amorphous Te-In-As (20 at.% In and 9 at.% As, balance Te) / r2SCAN with HSE06's shift (remark: a learned potential made the glass) / refractive index at 1550 nm: 4.285